crystal & symmetry & functional & result \\
\hline
MgLiSn & F-43m & DFT-PBEsol & volume of the unit cell (Z = 4) 256.9 Å³ \\
BaSiF$_{6}$ & Fm$\bar{3}$m & PET-MAD-S 1.6 (machine-learned potential) & cell volume V 631.3 Å³; number of formula units Z 4; volume per atom 19.73 Å³ \\
HgPb & R$\bar{3}$m & DFT-PBE & cell volume (hexagonal axes, Z = 3) 173.3 Å³ \\
PbSn$_{4}$S$_{5}$ & I4/mmm & DFT (LDA) & unit-cell volume 476.8 Å³; number of atoms in the cell 20 \\
Al$_{2}$VO$_{4}$ & P$\bar{4}$m2 & r²SCAN+U & conventional cell volume (28 atoms) 268.2 Å³ \\
Nb4ZnGaC2 & P-6m2 & DFT-r2SCAN & conventional cell volume (Z = 1) 116.2 Å³; volume per atom 14.53 Å³ \\
AlF$_{3}$ & R3 & DFT-r2SCAN & volume of the conventional unit cell (hexagonal axes, 48 atoms) 725.8 Å³ \\
Co$_{2}$Ni$_{2}$Be$_{3}$Ge & R$\bar{3}$m & DFT-r2SCAN & cell volume V (hexagonal axes) 227.8 Å³; number of atoms in the cell 24 \\
Sc$_{2}$Hf$_{3}$MoN$_{6}$ & C2/m & DFT-r2SCAN & unit cell volume (Z = 2) 269.5 Å³ \\
SrAl$_{2}$Ga$_{2}$ & P$\bar{3}$m1 & DFT-r2SCAN & cell volume V (Z = 1) 120.1 Å³ \\
Zn5Si & R32 & DFT-PBE & unit-cell volume (hexagonal axes) 295.8 Å³; number of atoms in the cell 18; volume per atom 16.43 Å³ \\
Pb$_{2}$TiO(AsO$_{4}$)$_{2}$ & P2$_{1}$/c & DFT-r2SCAN & unit cell volume (Z = 4) 758.8 Å³ \\
Cs2CdHgBr6 & Fm-3m & PET-OMat-S (machine-learned potential) & volume of the unit cell 1448 Å³; number of atoms in the cell 40 \\
LiVO3 & C2/c & PBE+U & unit-cell volume 494.0 Å³; number of atoms in the cell 40 \\
CuAgZnSiTe$_{4}$ & I$\bar{4}$ & SOGGA & unit-cell volume 434.2 Å³; number of atoms in the cell 16; volume per atom 27.14 Å³ \\
SrPd4Si2 & Cmmm & DFT-r2SCAN & unit cell volume 243.9 Å³; number of formula units Z 2; volume per atom 17.42 Å³ \\